First-principles data

| Compound | Space group | System | Method | Result |
|---|---|---|---|---|
| tetragonal Hf2Ru5B2Sb | No. 127 | - | DFT (r2SCAN) | mean atoms-in-molecules (AIM) basin volume for Hf 12.4 Å³; mean atoms-in-molecules (AIM) basin volume for Ru 16.1 Å³; mean atoms-in-molecules (AIM) basin volume for B 7.8 Å³; mean atoms-in-molecules (AIM) basin volume for Sb 16.3 Å³ |
| 3C-Ag(100)/monoclinic MgGeO3(110) | - | - | r2SCAN+rVV10 | minimum atom–atom distance between film and substrate 2.26 Å; dipole-induced potential shift at the interface 0.250 eV |
| monoclinic BaAg2SiSe2S2 | No. 5 | - | HSE06+SOC | relaxation-time-normalized electrical conductivity of the undoped crystal at 900 K 0.00015 ×10¹⁸ per Ω m s |
| monoclinic In5Sn2Bi4 | No. 10 | - | r2SCAN+rVV10 | worst-axis ρ0λ 36.7 ×10⁻¹⁶ Ω m² |
| Ti3RuRh2 | P4/mmm | - | DFT (r2SCAN) | plasma energy 4.62 eV; r.m.s. Fermi speed 3.54 ×10⁵ m/s; product of electrical resistivity ρ and carrier mean free path λ 8.64 ×10⁻¹⁶ Ω m²; minimum unscreened plasma frequency 3.25 eV; maximum plasma frequency 5.17 eV; ρλ product along the best axis 6.92 ×10⁻¹⁶ Ω m² |
| CoRe2O8·4H2O | P-1 | - | hybrid DFT (HSE06) | size of the largest magnetic moment inside any cobalt atomic sphere 2.64 Bohr magnetons |
| tetragonal Ca2PdIn | No. 123 | - | DFT (r2SCAN) | B0 47 GPa |
| rhombohedral VPbO2 | No. 166 | +3% uniaxial strain along [1-100], other dimensions held | CHGNet 0.3.0 (machine-learned potential) | lowest zone-centre optic mode frequency (negative when imaginary) -46.80 cm⁻¹ |